formula & space group & theory & result \\
\hline
orthorhombic Ga2In2Se3S & Fmm2 & DFT (PBEsol) & unit-cell volume (32 atoms) 768.0 Å³ \\
orthorhombic Al2NiSr & Cmcm & DFT (r2SCAN) & unit-cell volume 333.0 Å³; number of atoms in the cell 16 \\
LuAsO4 & I41/a & optB88-vdW & unit-cell volume 275.4 Å³; number of atoms in the cell 24; volume per atom 11.48 Å³ \\
BiInS2 & P21/m & r²SCANh & unit-cell volume (8 atoms) 213.9 Å³ \\
monoclinic Ga2Sc8LuYN12 & C2/m & DFT (PBEsol) & unit-cell volume (48 atoms) 546.8 Å³ \\
orthorhombic Ni2Zr3Hf3 & Amm2 & DFT (r2SCAN) & unit-cell volume 313.0 Å³; number of formula units Z 2 \\
GdPd2Si2 & Fmmm & HISS & unit-cell volume 341.3 Å³; number of atoms in the cell 20; volume per atom 17.07 Å³ \\
orthorhombic NbTaAsSb & Pmm2 & hybrid DFT (HSE06) & unit-cell volume 152.4 Å³; number of atoms in the cell 8; volume per atom 19.05 Å³ \\
antifluorite magnesium methanide & - & DFT (r2SCAN) & unit-cell volume (12 atoms) 159.7 Å³ \\
tetragonal SnNi2Nb8Si & P422 & DFT (PBEsol) & unit-cell volume 197.3 Å³; number of formula units Z 1 \\
monoclinic Co4GeSi3 & P2_1 & DFT (r2SCAN) & unit-cell volume 187.6 Å³; number of formula units Z 2 \\
spinel zinc gallium oxide & Fd-3m & hybrid DFT (HSE06) & unit-cell volume 582.6 Å³; number of atoms in the cell 56 \\
orthorhombic CoMnB3 & Cmcm & DFT (r2SCAN) & unit-cell volume 154.0 Å³; number of formula units Z 4; volume per atom 7.700 Å³ \\
cubic Nb2SrBaO6 & Fm-3m & DFT (LDA) & unit-cell volume 513.7 Å³; number of formula units Z 4 \\
hexagonal Cr3ZrHf2N6 & P-62m & DFT (PBEsol) & unit-cell volume (Z = 1) 118.0 Å³ \\
orthorhombic V2BC & Cmcm & DFT (r2SCAN) & unit-cell volume (16 atoms) 145.4 Å³; volume per atom 9.090 Å³ \\